Computed values

Task: estimate the r²SCAN+U+rVV10 result for SnMnCaBr6 (P-31c, #163).
Answer: formation energy -1.43 eV per atom

Task: estimate the r²SCAN+rVV10 result for Fm-3m Rh2P(110) on Pm-3m Rb3AuO(110) (remark: this method failed a lab check: work of separation).
Answer: ideal work of separation (W_sep) 0.627 J/m^2

Task: estimate the r²SCAN+rVV10 result for KYMgBr6 (P-31c).
Answer: EFG tensor eigenvalue Vzz for K -0.32 ×10²¹ V/m², electric field gradient asymmetry η at the potassium nucleus 0.00, absolute value of eQV_zz/h at the potassium nucleus 0.463 MHz, highest-frequency K NQR line 0.232 MHz, EFG tensor eigenvalue Vzz for Y 0.61 ×10²¹ V/m² and electric field gradient asymmetry η at the yttrium nucleus 0.00

Task: estimate the r²SCAN result for HfNbCu2Si4 (P4mm).
Answer: CIELAB lightness L* 78, a* value 5, b* 3 and CIELAB chroma C* 5

Task: estimate the r²SCAN+U result for BaCaWF7 (P21/c).
Answer: electron effective mass in a direction tilted 15 degrees from the a axis 0.54 m_e, effective electron mass in the b direction 0.56 m_e and effective electron mass at 15° to the ab-plane normal 0.59 m_e

Task: estimate the r²SCAN result for In2AuBaGe (I4mm, #107) (remark: metallic, and in good metals electrons carry most of the heat).
Answer: carrier thermal conductivity at 300 K according to the Wiedemann–Franz law 32 W/(m K), bulk/shear modulus ratio 2.14, longitudinal sound velocity 3.35 km/s, shear wave velocity 1.80 km/s, mean sound speed 2.01 km/s, characteristic Debye temperature Θ 202 K and minimal lattice thermal conductivity (k_min) 0.44 W/(m K)

Task: estimate the r²SCAN+rVV10 result for TmIn3(100) on a Ta(100) substrate.
Answer: ideal work of separation (W_sep) 3.37 J/m^2, shortest film–substrate distance 2.97 Å and ΔΦ (TmIn3 relative to Ta) -0.261 eV

Q: What does r²SCAN give for IrRbO3 (P63/mmc, #194)?
A: The atomic volume is 15.3 Å^3/atom.